Simulation summary

CeMoO4Cl [Pc] was studied in vdW-DF3-opt2, where its unit cell volume (28 atoms) equals 425.6 Å³. Within r2SCAN+rVV10, ZnSc2S4 [Fd-3m] is found to have a cell volume V (Z = 8) of 1144 Å³ and a volume per atom of 20.42 Å³. Within r2SCAN+U, Cs2NiSF6 [I4/mmm] is found to have a unit cell volume (20 atoms) of 351.8 Å³. niobium molybdenum selenide (NbMo3Se8) [P-6m2] was studied in GFN1-xTB (tight binding) (remark: doubtful: it relaxed to a cell whose proportions differ from the given one's by over 8%), where its volume of the unit cell (12 atoms) equals 232.7 Å³. Within DFT-PBE, Sr2MnReO6 [I4/mmm] is found to have a unit cell volume (20 atoms) of 250.0 Å³. Within PET-OMAD-S (machine-learned potential), the Ti-Ir-Pt compound Ti3Ir2Pt [P4/mmm] is found to have a unit cell volume (Z = 1) of 88.56 Å³. the Zr-Ru compound ZrRu2 [P6_3/mmc] was studied in DFT-PBE, where its unit-cell volume equals 199.0 Å³ and its number of atoms in the cell equals 12. Within DFT-r2SCAN, D024 HfPd3 [P6_3/mmc] is found to have a unit cell volume of 252.5 Å³ and a number of formula units Z of 4. Within DFT-HSE06, niobium cadmium carbide (Nb2CdC) [P6_3/mmc] is found to have a volume of the conventional unit cell of 125.1 Å³ and a number of formula units Z of 2. the Ta-Ir compound Ta3Ir5 [Amm2] was studied in MACE-MPA-0 (machine-learned potential), where its conventional cell volume equals 248.0 Å³ and its number of formula units Z equals 2. Ta2MoCo [P4/mmm] was studied in DFT-r2SCAN, where its volume of the unit cell equals 61.52 Å³ and its number of formula units Z equals 1. YSc2In3TeS5 [Cm] was studied in DFT-r2SCAN, where its unit cell volume (Z = 2) equals 646.8 Å³.